Simulation summary

formula & symmetry & method & result \\
\hline
NbNiSi$_{3}$Zr & Amm2 & LDA & cell volume V (12 atoms) 180.4 Å³ \\
In & Im-3m & PBEsol & cell volume V (2 atoms) 51.55 Å³; volume per atom 25.77 Å³ \\
MgIrO3 & R-3 & r2SCAN & cell volume V (hexagonal axes) 319.2 Å³; number of atoms in the cell 30 \\
Ni$_{3}$Te$_{2}$ & Cmcm & PET-OMAD-S (machine-learned potential) & cell volume V (20 atoms) 321.8 Å³; volume per atom 16.09 Å³ \\
ScInN2 & R-3m & PBEsol & cell volume V (hexagonal axes) 142.6 Å³; number of formula units Z 3 \\
AgInTe$_{2}$ & Fdd2 & PBE & cell volume V 1121 Å³; number of atoms in the cell 32 \\
NdMg2Si2 & P4/mmm & r2SCAN & cell volume V (5 atoms) 104.8 Å³ \\
Cd4S3Te & Cmmm & LDA & cell volume V 336.0 Å³; number of formula units Z 2 \\
LaCu5Ag & Pnma & r2SCAN & cell volume V 438.2 Å³; number of formula units Z 4 \\
CsPtRb & P6$_{3}$/mmc & r2SCAN+rVV10 & cell volume V (Z = 2) 204.6 Å³ \\
GaInN$_{4}$Y$_{2}$ & Amm2 & PBEsol & cell volume V 248.5 Å³; number of formula units Z 2 \\
Cr3Mn4 & I4/mmm & PBEsol & cell volume V (14 atoms) 149.9 Å³; volume per atom 10.71 Å³ \\
Mg$_{3}$Sc$_{3}$Y & P6$_{3}$/m & r2SCAN & cell volume V 352.4 Å³; number of formula units Z 2 \\
Re2O5(OH) & Amm2 & r2SCAN & cell volume V 214.4 Å³; number of atoms in the cell 18 \\
Al$_{2}$O$_{4}$Zn spinel & Fd-3m & PBEsol+D3 & cell volume V (56 atoms) 528.7 Å³ \\
BaPd$_{3}$Sn$_{2}$ & P6/mmm & r2SCAN & cell volume V (6 atoms) 135.8 Å³ \\
Na4CaIn2 & C2/m & r2SCAN & cell volume V (14 atoms) 409.9 Å³ \\
Al6PNAs4 & Pmm2 & PBEsol & cell volume V 238.7 Å³; number of atoms in the cell 12 \\
Ba$_{2}$BiEuO$_{6}$ & P-1 & r2SCAN+rVV10 & cell volume V 160.8 Å³; number of atoms in the cell 10; volume per atom 16.08 Å³ \\
PtSbTm & F-43m & PBE & cell volume V (12 atoms) 282.4 Å³ \\
Rh3PdGa2 & P-3m1 & PBEsol & cell volume V 82.41 Å³; number of atoms in the cell 6 \\
CdGeO$_{7}$SiSn & P1 & PBE & cell volume V 142.3 Å³; number of atoms in the cell 11 \\
GdOCl & P4/nmm & PBE & cell volume V (6 atoms) 106.8 Å³; volume per atom 17.80 Å³ \\
RbBF4 & Imm2 & r2SCAN & cell volume V 196.7 Å³; number of atoms in the cell 12 \\
Ca2Mg2Al15 & R-3m & r2SCAN & cell volume V (hexagonal axes) 1073 Å³; number of atoms in the cell 57 \\
Ag$_{7}$F$_{32}$MnO$_{8}$TiV$_{7}$ & P1 & r2SCAN & cell volume V (Z = 1) 731.4 Å³ \\
CaPbBi2Te5 & P3m1 & r2SCAN & cell volume V 320.7 Å³; number of atoms in the cell 9 \\
Co$_{4}$Ni$_{3}$Pt$_{3}$ & Cmmm & EAM (force field) & cell volume V 238.2 Å³; number of atoms in the cell 20; volume per atom 11.91 Å³ \\
N$_{3}$PaSr$_{2}$ & Fddd & r2SCAN & cell volume V (96 atoms) 1662 Å³ \\
Ta2O5 & I4/mmm & PBE & cell volume V 263.1 Å³; number of atoms in the cell 14 \\
Bi2SiO5 & Cmc21 & r2SCAN+rVV10 & cell volume V (32 atoms) 438.4 Å³ \\
Al$_{3}$As$_{2}$GaP$_{2}$ & I4/mmm & PBEsol & cell volume V (16 atoms) 275.0 Å³ \\